First-principles data

At the r²SCAN+U level, Li₂WP₂O₈ [P2₁/c, no. 14] shows an energy of formation of -2.45 eV per atom.

According to r²SCAN+rVV10, hexagonal MoC(101̄0) deposited on monoclinic As₂Te₃(100) has a shortest distance across of 1.88 Å and an interface dipole of 0.81 eV.

According to HSE06 hybrid DFT, URh₂Tl₂Se₆ [C2/m, no. 12] has a calculated least direct gap of 1.12 eV.

According to r2SCAN meta-GGA, AgIn(SeO4)2 [C2/m] has a vibrational free energy (50 K) of 68 meV/atom, a vibrational free energy (100 K) of 65 meV/atom, a vibrational free energy (200 K) of 51 meV/atom, a vibrational free energy (298 K) of 30 meV/atom, a vibrational free energy (600 K) of -70 meV/atom and a vibrational free energy (1000 K) of -256 meV/atom.

According to r²SCAN with spin–orbit coupling, C₁₂H₉NO₄S₂ [P1̄, no. 2] has a r2SCAN gap with the coupling of 3.82 eV.

According to r2SCAN meta-GGA, the (111̄) face of V₅S₈ [C2/m, no. 12] has a surface energy of 0.45 J/m².

At the GGA-PBEsol level, C40 VSi2 [P6222] (-2.4% uniaxial strain along [11-20]) shows a lowest optical phonon at the zone centre (negative if imaginary) of 156.6 cm⁻¹.

According to r2SCAN meta-GGA, TiRhPtCu [F-43m] has a density of 12.2 g/cm³.

At the r2SCAN meta-GGA level, UCo2Si2 [I4/mmm] shows a colour CIELAB (L*) of 76, a colour CIELAB (a*) of -2, a colour CIELAB (b*) of 3 and a colour CIELAB (C*) of 4.

At the r²SCAN with HSE06's shift level, amorphous Al63Hf30Nb7 oxide (remark: a learned potential made the glass) shows a calculated Tauc gap of 4.525 eV and a refractive index at 633 nm of 1.884.

At the r²SCAN+rVV10 level, Pmn21 Cu2ZnSiS4(110) on I4/mmm Ca4P2O(001), fit 2 shows a work of separation of 0.777 J/m², a shortest distance across of 2.20 Å and an interface dipole of 0.947 eV.

At the HSE06 with spin–orbit coupling level, p-type carriers in In₄GeS₃ [I4/mmm, no. 139] shows a Seebeck coefficient at 900 K (doping 1e+18 per cm³) of -8 μV/K, a Seebeck coefficient at 900 K (doping 1e+19 per cm³) of -8 μV/K, a Seebeck coefficient at 900 K (doping 1e+20 per cm³) of -8 μV/K and a Seebeck coefficient at 900 K (doping 1e+21 per cm³) of -10 μV/K.

At the r2SCAN meta-GGA level, Nb2SbO6 [C2/c] shows a sizes of spin moments (with spin-orbit coupling, Nb) of 0.22 μB and a net spin moment (with spin-orbit coupling) of 1.00 μB per formula unit.

According to r2SCAN meta-GGA, GaCa [Cmcm, no. 63] has a superconducting gap of 0.15 meV, a gap spread of 170 %, a London penetration depth of 59 nm, a coherence length of 530 nm, a Sommerfeld coefficient with phonon enhancement of 3.4 mJ/(K² mol of formula units) and a states of both spins at Fermi level of 0.45 per eV per atom.

At the r2SCAN meta-GGA level, BaGeTeO₆ [P312, no. 149] (calculated at 600 K) shows a cubic forces at classical thermal displacements percent of harmonic of 18, a four phonon percent of heat carrying phonons scattering of 11 and a tunnelling percent of conductivity of 8.

According to r2SCAN meta-GGA, TbBi2O4I [P4/mmm] (at 300 K) has a cubic forces at classical thermal displacements percent of harmonic of 16, a four phonon percent of heat carrying phonons scattering of 13 and a tunnelling percent of conductivity of 3.